crystal	space group	theory	result
GaBP2	No. 156	DFT (PBEsol)	volume of the conventional unit cell 62.30 Å³; number of atoms in the cell 4; volume per atom 15.57 Å³
chalcopyrite CuInSe2	No. 122	HSEsol	unit cell volume 383.2 Å³; number of formula units Z 4
ScAgSe2	P212121	hybrid DFT (HSE06)	unit-cell volume (Z = 4) 358.9 Å³; volume per atom 22.43 Å³
Ag2PbSe3	No. 36	MACE-MPA-0 (machine-learned potential)	volume of the unit cell 711.5 Å³; number of formula units Z 4
ordered Mg0.625Cd0.375S	No. 35	PET-MAD-S 1.6 (machine-learned potential)	unit cell volume 756.9 Å³; number of atoms in the cell 32
Li3Mn4As4	P-42m	DFT (r2SCAN)	unit-cell volume (11 atoms) 212.9 Å³
Hf4PtZn	Cmmm	DFT (r2SCAN)	cell volume V 233.1 Å³; number of formula units Z 2
Cs2PbCd2Se4	No. 12	PET-OMAD-S+D3(BJ) (machine-learned potential)	cell volume 538.9 Å³; number of formula units Z 2
MgHf3N	Cmcm	PET-OMAD-S (machine-learned potential)	conventional cell volume (20 atoms) 349.0 Å³
Cu2TiF6	No. 162	rMS-RPBEl	unit cell volume 113.5 Å³; number of atoms in the cell 9; volume per atom 12.61 Å³
CaCl2	Fm-3m	DFT (PBE)	cell volume V (Z = 4) 306.8 Å³; volume per atom 25.57 Å³
Ta5Mo4Ni	No. 123	DFT (r2SCAN)	volume of the conventional unit cell 162.3 Å³; number of formula units Z 1
La2PbHO	No. 119	r2SCAN+rVV10	volume of the unit cell (Z = 2) 219.1 Å³; volume per atom 21.91 Å³
Na2TiCl6	No. 164	DFT (LDA)	conventional cell volume 197.8 Å³; number of atoms in the cell 9
BiTaO4	No. 36	MACE-MPA-0+D3(BJ) (machine-learned potential)	volume of the unit cell (24 atoms) 334.1 Å³
Sr3VN3	No. 63	N12	unit-cell volume (28 atoms) 511.7 Å³; volume per atom 18.27 Å³